crystal  symmetry  method  result
Pu3Br7F  Cm  r2SCAN+rVV10  fluorine 2p occupation number per atom 5.5; EF-referenced center of mass of the occupied F 2p partial DOS -7.86 eV
KMgCl3  Pm-3m  r2SCAN  potassium 3p occupation number per atom 6.0; centroid of the occupied K 3p PDOS (E_VBM = 0) -11.67 eV; chlorine 3p occupation number per atom 5.8; centroid of the occupied Cl 3p PDOS (E_VBM = 0) -1.46 eV
BaBiO(BO3)  Pnma  r2SCAN  barium 5p occupation number per atom 5.9; centroid of the occupied Ba 5p PDOS (E_VBM = 0) -10.14 eV; bismuth 6s occupation number per atom 1.7; centroid of the occupied Bi 6s PDOS (E_VBM = 0) -7.97 eV; bismuth 6p occupation number per atom 1.5; centroid of the occupied Bi 6p PDOS (E_VBM = 0) -2.49 eV
CsCuRuF6  C2/c  r2SCAN  fluorine 2p occupation number per atom 5.6; centroid of the occupied F 2p PDOS (E_VBM = 0) -5.54 eV
La4Pb3  I-43d  r2SCAN  lanthanum 5d occupation number per atom 2.0; EF-referenced center of mass of the occupied La 5d partial DOS -1.72 eV; lanthanum 4f occupation number per atom 0.1; EF-referenced center of mass of the occupied La 4f partial DOS -1.12 eV; lead 6s occupation number per atom 1.5; EF-referenced center of mass of the occupied Pb 6s partial DOS -8.34 eV
CoWTeO6  P21212  r2SCAN+U+rVV10  cobalt 3d occupation number per atom 7.2; centroid of the occupied Co 3d PDOS (E_VBM = 0) -2.42 eV; tungsten 5d occupation number per atom 3.1; centroid of the occupied W 5d PDOS (E_VBM = 0) -4.43 eV; tellurium 5s occupation number per atom 1.4; centroid of the occupied Te 5s PDOS (E_VBM = 0) -8.11 eV
BaSrPd  C2/m  r2SCAN+rVV10  barium 5p occupation number per atom 6.0; EF-referenced center of mass of the occupied Ba 5p partial DOS -14.18 eV; palladium 4d occupation number per atom 9.7; EF-referenced center of mass of the occupied Pd 4d partial DOS -2.94 eV
C28H30N4NiO8  P-1  r2SCAN+rVV10  carbon 2p occupation number per atom 2.7; centroid of the occupied C 2p PDOS (E_VBM = 0) -5.36 eV; oxygen 2p occupation number per atom 4.8; centroid of the occupied O 2p PDOS (E_VBM = 0) -4.08 eV
Ag4Se  I4/m  r2SCAN  silver 4d occupation number per atom 9.9; EF-referenced center of mass of the occupied Ag 4d partial DOS -4.71 eV; selenium 4p occupation number per atom 4.8; EF-referenced center of mass of the occupied Se 4p partial DOS -3.78 eV
Cu2ZnTe3  Cc  r2SCAN+rVV10  copper 3d occupation number per atom 9.7; EF-referenced center of mass of the occupied Cu 3d partial DOS -2.64 eV; zinc 3d occupation number per atom 10; EF-referenced center of mass of the occupied Zn 3d partial DOS -6.95 eV; tellurium 5s occupation number per atom 1.8; EF-referenced center of mass of the occupied Te 5s partial DOS -11.25 eV
Na3YU2Te6  C2/m  r2SCAN+rVV10  tellurium 5p occupation number per atom 4.7; centroid of the occupied Te 5p PDOS (E_VBM = 0) -2.77 eV
Zr6TiSb2  P-62m  r2SCAN  zirconium 4d occupation number per atom 3.1; EF-referenced center of mass of the occupied Zr 4d partial DOS -1.64 eV; titanium 3d occupation number per atom 3.0; EF-referenced center of mass of the occupied Ti 3d partial DOS -1.34 eV; antimony 5s occupation number per atom 1.5; EF-referenced center of mass of the occupied Sb 5s partial DOS -10.29 eV
Ba8Au2Sb  Cm  r2SCAN  barium 5p occupation number per atom 6.0; EF-referenced center of mass of the occupied Ba 5p partial DOS -14.64 eV; gold 5d occupation number per atom 9.8; EF-referenced center of mass of the occupied Au 5d partial DOS -4.52 eV; antimony 5s occupation number per atom 1.9; EF-referenced center of mass of the occupied Sb 5s partial DOS -8.85 eV
HgS  P63/m  r2SCAN+rVV10  mercury 5d occupation number per atom 9.9; centroid of the occupied Hg 5d PDOS (E_VBM = 0) -6.78 eV; sulfur 3p occupation number per atom 5.0; centroid of the occupied S 3p PDOS (E_VBM = 0) -2.86 eV
Ba3Rh4Sb4  Immm  r2SCAN+rVV10  barium 5p occupation number per atom 6.0; EF-referenced center of mass of the occupied Ba 5p partial DOS -13.26 eV; rhodium 4d occupation number per atom 8.6; EF-referenced center of mass of the occupied Rh 4d partial DOS -2.11 eV; antimony 5s occupation number per atom 1.6; EF-referenced center of mass of the occupied Sb 5s partial DOS -9.66 eV
ordered Hf2BiSb0.5As0.5  P-3m1  r2SCAN  antimony 5s occupation number per atom 1.4; EF-referenced center of mass of the occupied Sb 5s partial DOS -10.74 eV; antimony 5p occupation number per atom 3.7; EF-referenced center of mass of the occupied Sb 5p partial DOS -4.06 eV; arsenic 4s occupation number per atom 1.4; EF-referenced center of mass of the occupied As 4s partial DOS -12.34 eV